Calculated properties

## Mg4S10SeTe (P-1), P = 2 GPa
r2SCAN meta-GGA results
first-shell Mg bond distance (max.): 3.087 Å
ΔV/V0: -3.908 %